According to HSE06 + spin-orbit coupling, IrAl3 in P63/mmc has a undoped conductivity over relaxation time (a, 300 K) of 210 ×10¹⁸ per Ω m s, a undoped conductivity over relaxation time (a, 600 K) of 210 ×10¹⁸ per Ω m s, a undoped conductivity over relaxation time (a, 900 K) of 210 ×10¹⁸ per Ω m s, a undoped conductivity over relaxation time (c, 300 K) of 250 ×10¹⁸ per Ω m s, a undoped conductivity over relaxation time (c, 600 K) of 250 ×10¹⁸ per Ω m s and a undoped conductivity over relaxation time (c, 900 K) of 250 ×10¹⁸ per Ω m s. According to HSE06 + spin-orbit coupling, AgCuIn<sub>2</sub>Te<sub>4</sub> in I-42m has a undoped conductivity over relaxation time (a, 300 K) of 3.7e-05 ×10¹⁸ per Ω m s, a undoped conductivity over relaxation time (a, 600 K) of 0.017 ×10¹⁸ per Ω m s, a undoped conductivity over relaxation time (a, 900 K) of 0.17 ×10¹⁸ per Ω m s, a undoped conductivity over relaxation time (c, 300 K) of 3.8e-05 ×10¹⁸ per Ω m s, a undoped conductivity over relaxation time (c, 600 K) of 0.017 ×10¹⁸ per Ω m s and a undoped conductivity over relaxation time (c, 900 K) of 0.17 ×10¹⁸ per Ω m s. According to r2SCAN + spin-orbit coupling, Ag<sub>2</sub>GaBO<sub>4</sub> in I-4 (remark: The undoped crystal's own electrons and holes change the coefficient by 10 μV/K or more up to 10¹⁸ per cm³ at 600 K and up to 10¹⁹ at 900 K, and the second set's often at heavier doping and lower temperature too. Those values, of which some even have their sign reversed, hang on the gap, and on giving electrons and holes the same relaxation time. r2SCAN usually makes a gap too narrow. HSE06 gives these bands a gap of 2.03 eV) has a undoped conductivity over relaxation time (600 K) of 0.0036 ×10¹⁸ per Ω m s and a undoped conductivity over relaxation time (900 K) of 0.10 ×10¹⁸ per Ω m s. At the r2SCAN + spin-orbit coupling level, RuPS in P21/c (remark: The undoped crystal's own electrons and holes change the coefficient by 10 μV/K or more up to 10¹⁸ per cm³ at 600 K and up to 10¹⁹ at 900 K, and the second set's often at heavier doping and lower temperature too. Those values hang on the gap, and on giving electrons and holes the same relaxation time. r2SCAN usually makes a gap too narrow. HSE06 gives these bands a gap of 1.23 eV) shows a undoped conductivity over relaxation time (best conducting, 600 K) of 0.022 ×10¹⁸ per Ω m s, a undoped conductivity over relaxation time (best conducting, 900 K) of 0.35 ×10¹⁸ per Ω m s, a undoped conductivity over relaxation time (second, 600 K) of 0.0077 ×10¹⁸ per Ω m s, a undoped conductivity over relaxation time (second, 900 K) of 0.16 ×10¹⁸ per Ω m s, a undoped conductivity over relaxation time (third, 600 K) of 0.0074 ×10¹⁸ per Ω m s and a undoped conductivity over relaxation time (third, 900 K) of 0.13 ×10¹⁸ per Ω m s. According to r2SCAN + spin-orbit coupling, Yb<sub>4</sub>Mg<sub>3</sub>H<sub>14</sub> in P-62m (remark: The undoped crystal's own electrons and holes change the coefficient by 10 μV/K or more up to 10¹⁹ per cm³ at 300 K, up to 10²¹ at 600 K and up to 10²¹ at 900 K, and the second set's often at heavier doping and lower temperature too. Those values, of which some even have their sign reversed, hang on the gap, and on giving electrons and holes the same relaxation time. r2SCAN usually makes a gap too narrow. HSE06 gives these bands a gap of 1.83 eV; The holes are so heavy that they may hop rather than move in bands, which the calculation assumes) has a undoped conductivity over relaxation time (a, 300 K) of 0.012 ×10¹⁸ per Ω m s, a undoped conductivity over relaxation time (a, 600 K) of 1.4 ×10¹⁸ per Ω m s, a undoped conductivity over relaxation time (a, 900 K) of 7.2 ×10¹⁸ per Ω m s, a undoped conductivity over relaxation time (c, 300 K) of 0.025 ×10¹⁸ per Ω m s, a undoped conductivity over relaxation time (c, 600 K) of 2.6 ×10¹⁸ per Ω m s and a undoped conductivity over relaxation time (c, 900 K) of 11 ×10¹⁸ per Ω m s. At the r2SCAN + spin-orbit coupling level, Sb<sub>3</sub>AsTe<sub>6</sub> in P2<sub>1</sub>/m (remark: The undoped crystal's own electrons and holes change the coefficient by 10 μV/K or more up to 10¹⁹ per cm³ at 300 K, up to 10²⁰ at 600 K and up to 10²⁰ at 900 K, and the second set's often at heavier doping and lower temperature too. Those values, of which some even have their sign reversed, hang on the gap, and on giving electrons and holes the same relaxation time. r2SCAN usually makes a gap too narrow. HSE06 gives these bands a gap of 0.28 eV) shows a undoped conductivity over relaxation time (third, 300 K) of 0.12 ×10¹⁸ per Ω m s, a undoped conductivity over relaxation time (third, 600 K) of 0.61 ×10¹⁸ per Ω m s and a undoped conductivity over relaxation time (third, 900 K) of 1.4 ×10¹⁸ per Ω m s. According to r2SCAN + spin-orbit coupling, BaMgBiF in P4/nmm (remark: The undoped crystal's own electrons and holes change the coefficient by 10 μV/K or more up to 10¹⁸ per cm³ at 900 K, and the second set's often at heavier doping and lower temperature too. Those values hang on the gap, and on giving electrons and holes the same relaxation time. r2SCAN usually makes a gap too narrow. HSE06 gives these bands a gap of 0.90 eV) has a undoped conductivity over relaxation time (a, 600 K) of 0.0022 ×10¹⁸ per Ω m s, a undoped conductivity over relaxation time (a, 900 K) of 0.053 ×10¹⁸ per Ω m s, a undoped conductivity over relaxation time (c, 600 K) of 0.00034 ×10¹⁸ per Ω m s and a undoped conductivity over relaxation time (c, 900 K) of 0.0098 ×10¹⁸ per Ω m s. At the r2SCAN + spin-orbit coupling level, MgCdTeSe in R3m shows a undoped conductivity over relaxation time (a, 900 K) of 0.0015 ×10¹⁸ per Ω m s and a undoped conductivity over relaxation time (c, 900 K) of 0.0011 ×10¹⁸ per Ω m s. At the r2SCAN + spin-orbit coupling level, stannite Cu2CdSnS4 in I-42m (remark: The undoped crystal's own electrons and holes change the coefficient by 10 μV/K or more up to 10¹⁸ per cm³ at 300 K, up to 10¹⁹ at 600 K and up to 10²⁰ at 900 K, and the second set's often at heavier doping and lower temperature too. Those values, of which some even have their sign reversed, hang on the gap, and on giving electrons and holes the same relaxation time. r2SCAN usually makes a gap too narrow. HSE06 gives these bands a gap of 1.07 eV) shows a undoped conductivity over relaxation time (a, 300 K) of 0.0078 ×10¹⁸ per Ω m s, a undoped conductivity over relaxation time (a, 600 K) of 0.30 ×10¹⁸ per Ω m s, a undoped conductivity over relaxation time (a, 900 K) of 1.2 ×10¹⁸ per Ω m s, a undoped conductivity over relaxation time (c, 300 K) of 0.010 ×10¹⁸ per Ω m s, a undoped conductivity over relaxation time (c, 600 K) of 0.38 ×10¹⁸ per Ω m s and a undoped conductivity over relaxation time (c, 900 K) of 1.4 ×10¹⁸ per Ω m s. At the r2SCAN + spin-orbit coupling level, InS in P63/mmc shows a undoped conductivity over relaxation time (900 K) of 0.0017 ×10¹⁸ per Ω m s. According to HSE06 + spin-orbit coupling, Ca<sub>4</sub>BiNTe in Cmcm has a undoped conductivity over relaxation time (a, 600 K) of 0.00052 ×10¹⁸ per Ω m s, a undoped conductivity over relaxation time (a, 900 K) of 0.017 ×10¹⁸ per Ω m s, a undoped conductivity over relaxation time (b, 600 K) of 0.00041 ×10¹⁸ per Ω m s, a undoped conductivity over relaxation time (b, 900 K) of 0.012 ×10¹⁸ per Ω m s, a undoped conductivity over relaxation time (c, 600 K) of 0.00061 ×10¹⁸ per Ω m s and a undoped conductivity over relaxation time (c, 900 K) of 0.019 ×10¹⁸ per Ω m s. At the HSE06 + spin-orbit coupling level, BiZnO<sub>3</sub> in R3 shows a undoped conductivity over relaxation time (900 K) of 0.0014 ×10¹⁸ per Ω m s. At the r2SCAN + spin-orbit coupling level, Ag2HgSnTe2Se2 in Fmm2, no. 42 (remark: The undoped crystal's own electrons and holes change the coefficient by 10 μV/K or more up to 10¹⁹ per cm³ at 300 K, up to 10²⁰ at 600 K and up to 10²⁰ at 900 K, and the second set's often at heavier doping and lower temperature too. Those values, of which some even have their sign reversed, hang on the overlap, and on giving electrons and holes the same relaxation time. r2SCAN can close a real gap. HSE06 gives these bands a gap of 0.12 eV) shows a undoped conductivity over relaxation time (c, 300 K) of 0.74 ×10¹⁸ per Ω m s, a undoped conductivity over relaxation time (c, 600 K) of 2.5 ×10¹⁸ per Ω m s and a undoped conductivity over relaxation time (c, 900 K) of 4.9 ×10¹⁸ per Ω m s. At the HSE06 + spin-orbit coupling level, Ba<sub>2</sub>MgGa<sub>2</sub>P<sub>4</sub> in C2/m shows a undoped conductivity over relaxation time (600 K) of 0.0024 ×10¹⁸ per Ω m s and a undoped conductivity over relaxation time (900 K) of 0.080 ×10¹⁸ per Ω m s. According to r2SCAN + spin-orbit coupling, ZnGaAlTe<sub>4</sub> in I-4 has a undoped conductivity over relaxation time (600 K) of 1.8e-05 ×10¹⁸ per Ω m s and a undoped conductivity over relaxation time (900 K) of 0.0020 ×10¹⁸ per Ω m s. According to HSE, DyAgTe<sub>2</sub> in P-42<sub>1</sub>m has a undoped conductivity over relaxation time (a, 900 K) of 0.00067 ×10¹⁸ per Ω m s and a undoped conductivity over relaxation time (c, 900 K) of 0.0013 ×10¹⁸ per Ω m s. At the HSE06 + spin-orbit coupling level, SrMgSn in Pnma shows a undoped conductivity over relaxation time (c, 300 K) of 1.2 ×10¹⁸ per Ω m s, a undoped conductivity over relaxation time (c, 600 K) of 3.7 ×10¹⁸ per Ω m s and a undoped conductivity over relaxation time (c, 900 K) of 7.4 ×10¹⁸ per Ω m s. At the r2SCAN + spin-orbit coupling level, AgIn3Se5 in P1 (remark: The undoped crystal's own electrons and holes change the coefficient by 10 μV/K or more up to 10¹⁸ per cm³ at 900 K, and the second set's often at heavier doping and lower temperature too. Those values hang on the gap, and on giving electrons and holes the same relaxation time. r2SCAN usually makes a gap too narrow. HSE06 gives these bands a gap of 1.28 eV) shows a undoped conductivity over relaxation time (best conducting, 600 K) of 0.0011 ×10¹⁸ per Ω m s, a undoped conductivity over relaxation time (best conducting, 900 K) of 0.033 ×10¹⁸ per Ω m s, a undoped conductivity over relaxation time (second, 600 K) of 0.00096 ×10¹⁸ per Ω m s, a undoped conductivity over relaxation time (second, 900 K) of 0.031 ×10¹⁸ per Ω m s, a undoped conductivity over relaxation time (third, 600 K) of 0.00078 ×10¹⁸ per Ω m s and a undoped conductivity over relaxation time (third, 900 K) of 0.026 ×10¹⁸ per Ω m s. According to r2SCAN + spin-orbit coupling, K<sub>3</sub>Cu<sub>3</sub>As<sub>2</sub> in R-3m (remark: The undoped crystal's own electrons and holes change the coefficient by 10 μV/K or more up to 10¹⁸ per cm³ at 900 K, and the second set's often at heavier doping and lower temperature too. Those values hang on the gap, and on giving electrons and holes the same relaxation time. r2SCAN usually makes a gap too narrow. HSE06 gives these bands a gap of 2.04 eV) has a undoped conductivity over relaxation time (a, 900 K) of 0.0034 ×10¹⁸ per Ω m s and a undoped conductivity over relaxation time (c, 900 K) of 0.0016 ×10¹⁸ per Ω m s. At the r2SCAN + spin-orbit coupling level, Ti<sub>2</sub>ReB<sub>2</sub> in P4/mbm (remark: The undoped crystal's own electrons and holes change the coefficient by 10 μV/K or more up to 10²¹ per cm³ at 300 K, up to 10²¹ at 600 K and up to 10²¹ at 900 K, and the second set's often at heavier doping and lower temperature too. Those values hang on the overlap, and on giving electrons and holes the same relaxation time. r2SCAN can close a real gap. HSE06 gives these bands no gap) shows a undoped conductivity over relaxation time (a, 300 K) of 180 ×10¹⁸ per Ω m s, a undoped conductivity over relaxation time (a, 600 K) of 190 ×10¹⁸ per Ω m s, a undoped conductivity over relaxation time (a, 900 K) of 190 ×10¹⁸ per Ω m s, a undoped conductivity over relaxation time (c, 300 K) of 520 ×10¹⁸ per Ω m s, a undoped conductivity over relaxation time (c, 600 K) of 530 ×10¹⁸ per Ω m s and a undoped conductivity over relaxation time (c, 900 K) of 540 ×10¹⁸ per Ω m s. At the r2SCAN + spin-orbit coupling level, chalcopyrite CdSnSb<sub>2</sub> (remark: The undoped crystal's own electrons and holes change the coefficient by 10 μV/K or more up to 10¹⁹ per cm³ at 300 K, up to 10¹⁹ at 600 K and up to 10²⁰ at 900 K, and the second set's often at heavier doping and lower temperature too. Those values, of which some even have their sign reversed, hang on the gap, and on giving electrons and holes the same relaxation time. r2SCAN usually makes a gap too narrow) shows a undoped conductivity over relaxation time (a, 300 K) of 0.35 ×10¹⁸ per Ω m s, a undoped conductivity over relaxation time (a, 600 K) of 1.1 ×10¹⁸ per Ω m s, a undoped conductivity over relaxation time (a, 900 K) of 2.6 ×10¹⁸ per Ω m s, a undoped conductivity over relaxation time (c, 300 K) of 0.47 ×10¹⁸ per Ω m s, a undoped conductivity over relaxation time (c, 600 K) of 1.3 ×10¹⁸ per Ω m s and a undoped conductivity over relaxation time (c, 900 K) of 2.8 ×10¹⁸ per Ω m s. At the HSE06 + spin-orbit coupling level, Ca<sub>2</sub>ZnSb<sub>2</sub> in Cmc2<sub>1</sub> shows a undoped conductivity over relaxation time (a, 300 K) of 0.00012 ×10¹⁸ per Ω m s, a undoped conductivity over relaxation time (a, 600 K) of 0.042 ×10¹⁸ per Ω m s, a undoped conductivity over relaxation time (a, 900 K) of 0.40 ×10¹⁸ per Ω m s and a undoped conductivity over relaxation time (b, 900 K) of 0.13 ×10¹⁸ per Ω m s. According to HSE06 + spin-orbit coupling, Hf<sub>2</sub>Ni<sub>2</sub>GaSb in I-42d has a undoped conductivity over relaxation time (300 K) of 0.00010 ×10¹⁸ per Ω m s, a undoped conductivity over relaxation time (600 K) of 0.056 ×10¹⁸ per Ω m s and a undoped conductivity over relaxation time (900 K) of 0.62 ×10¹⁸ per Ω m s. At the HSE06 + spin-orbit coupling level, hexagonal Na3Bi in P63/mmc shows a undoped conductivity over relaxation time (300 K) of 0.65 ×10¹⁸ per Ω m s, a undoped conductivity over relaxation time (600 K) of 1.8 ×10¹⁸ per Ω m s and a undoped conductivity over relaxation time (900 K) of 3.3 ×10¹⁸ per Ω m s. At the r2SCAN + spin-orbit coupling level, ZrNb<sub>3</sub>O<sub>6</sub> in R-3 (remark: The undoped crystal's own electrons and holes change the coefficient by 10 μV/K or more up to 10¹⁸ per cm³ at 900 K, and the second set's often at heavier doping and lower temperature too. Those values hang on the gap, and on giving electrons and holes the same relaxation time. r2SCAN usually makes a gap too narrow. HSE06 gives these bands a gap of 1.93 eV) shows a undoped conductivity over relaxation time (a, 600 K) of 9.3e-05 ×10¹⁸ per Ω m s, a undoped conductivity over relaxation time (a, 900 K) of 0.0062 ×10¹⁸ per Ω m s, a undoped conductivity over relaxation time (c, 600 K) of 5.5e-05 ×10¹⁸ per Ω m s and a undoped conductivity over relaxation time (c, 900 K) of 0.0037 ×10¹⁸ per Ω m s. According to HSE06 + spin-orbit coupling, In<sub>2</sub>GeSe<sub>4</sub> in C2/m has a undoped conductivity over relaxation time (best conducting, 300 K) of 0.00010 ×10¹⁸ per Ω m s, a undoped conductivity over relaxation time (best conducting, 600 K) of 0.063 ×10¹⁸ per Ω m s, a undoped conductivity over relaxation time (best conducting, 900 K) of 0.68 ×10¹⁸ per Ω m s, a undoped conductivity over relaxation time (second, 300 K) of 7e-05 ×10¹⁸ per Ω m s, a undoped conductivity over relaxation time (second, 600 K) of 0.051 ×10¹⁸ per Ω m s and a undoped conductivity over relaxation time (second, 900 K) of 0.59 ×10¹⁸ per Ω m s. At the r2SCAN + spin-orbit coupling level, Nb2C in Pnma (remark: The undoped crystal's own electrons and holes change the coefficient by 10 μV/K or more up to 10²¹ per cm³ at 300 K, up to 10²¹ at 600 K and up to 10²¹ at 900 K, and the second set's often at heavier doping and lower temperature too. Those values, of which some even have their sign reversed, hang on the overlap, and on giving electrons and holes the same relaxation time. r2SCAN can close a real gap) shows a undoped conductivity over relaxation time (a, 300 K) of 79 ×10¹⁸ per Ω m s, a undoped conductivity over relaxation time (a, 600 K) of 83 ×10¹⁸ per Ω m s, a undoped conductivity over relaxation time (a, 900 K) of 92 ×10¹⁸ per Ω m s, a undoped conductivity over relaxation time (b, 300 K) of 75 ×10¹⁸ per Ω m s, a undoped conductivity over relaxation time (b, 600 K) of 88 ×10¹⁸ per Ω m s and a undoped conductivity over relaxation time (b, 900 K) of 100 ×10¹⁸ per Ω m s. At the r2SCAN + spin-orbit coupling level, ZrSe2 in P63mc (remark: The undoped crystal's own electrons and holes change the coefficient by 10 μV/K or more up to 10¹⁸ per cm³ at 600 K and up to 10¹⁹ at 900 K, and the second set's often at heavier doping and lower temperature too. Those values hang on the gap, and on giving electrons and holes the same relaxation time. r2SCAN usually makes a gap too narrow. HSE06 gives these bands a gap of 0.92 eV) shows a undoped conductivity over relaxation time (a, 600 K) of 0.058 ×10¹⁸ per Ω m s, a undoped conductivity over relaxation time (a, 900 K) of 0.72 ×10¹⁸ per Ω m s, a undoped conductivity over relaxation time (c, 600 K) of 0.020 ×10¹⁸ per Ω m s and a undoped conductivity over relaxation time (c, 900 K) of 0.25 ×10¹⁸ per Ω m s. At the r2SCAN + spin-orbit coupling level, Cs<sub>2</sub>Se<sub>3</sub> in Cmc2<sub>1</sub> (remark: The undoped crystal's own electrons and holes change the coefficient by 10 μV/K or more up to 10¹⁹ per cm³ at 900 K, and the second set's often at heavier doping and lower temperature too. Those values, of which some even have their sign reversed, hang on the gap, and on giving electrons and holes the same relaxation time. r2SCAN usually makes a gap too narrow. HSE06 gives these bands a gap of 1.63 eV) shows a undoped conductivity over relaxation time (a, 600 K) of 0.0010 ×10¹⁸ per Ω m s, a undoped conductivity over relaxation time (a, 900 K) of 0.050 ×10¹⁸ per Ω m s, a undoped conductivity over relaxation time (c, 600 K) of 0.00063 ×10¹⁸ per Ω m s and a undoped conductivity over relaxation time (c, 900 K) of 0.030 ×10¹⁸ per Ω m s. At the r2SCAN + spin-orbit coupling level, Au<sub>3</sub>NbTe<sub>2</sub>Se<sub>2</sub> in Cmm2 (remark: The undoped crystal's own electrons and holes change the coefficient by 10 μV/K or more up to 10¹⁸ per cm³ at 900 K, and the second set's often at heavier doping and lower temperature too. Those values hang on the gap, and on giving electrons and holes the same relaxation time. r2SCAN usually makes a gap too narrow. HSE06 gives these bands a gap of 1.46 eV) shows a undoped conductivity over relaxation time (a, 600 K) of 0.00023 ×10¹⁸ per Ω m s, a undoped conductivity over relaxation time (a, 900 K) of 0.013 ×10¹⁸ per Ω m s, a undoped conductivity over relaxation time (b, 600 K) of 0.00015 ×10¹⁸ per Ω m s, a undoped conductivity over relaxation time (b, 900 K) of 0.0099 ×10¹⁸ per Ω m s, a undoped conductivity over relaxation time (c, 600 K) of 0.00016 ×10¹⁸ per Ω m s and a undoped conductivity over relaxation time (c, 900 K) of 0.0094 ×10¹⁸ per Ω m s. According to HSE06 + spin-orbit coupling, YSe<sub>2</sub> in P2<sub>1</sub>/c has a undoped conductivity over relaxation time (300 K) of 0.00012 ×10¹⁸ per Ω m s, a undoped conductivity over relaxation time (600 K) of 0.057 ×10¹⁸ per Ω m s and a undoped conductivity over relaxation time (900 K) of 0.55 ×10¹⁸ per Ω m s. According to r2SCAN + spin-orbit coupling, marcasite FeS2 in Pnnm (remark: The undoped crystal's own electrons and holes change the coefficient by 10 μV/K or more up to 10¹⁸ per cm³ at 900 K, and the second set's often at heavier doping and lower temperature too. Those values hang on the gap, and on giving electrons and holes the same relaxation time. r2SCAN usually makes a gap too narrow. HSE06 gives these bands a gap of 2.23 eV) has a undoped conductivity over relaxation time (a, 600 K) of 6.2e-05 ×10¹⁸ per Ω m s, a undoped conductivity over relaxation time (a, 900 K) of 0.0098 ×10¹⁸ per Ω m s, a undoped conductivity over relaxation time (b, 600 K) of 3.7e-05 ×10¹⁸ per Ω m s, a undoped conductivity over relaxation time (b, 900 K) of 0.0065 ×10¹⁸ per Ω m s, a undoped conductivity over relaxation time (c, 600 K) of 4.2e-05 ×10¹⁸ per Ω m s and a undoped conductivity over relaxation time (c, 900 K) of 0.0079 ×10¹⁸ per Ω m s.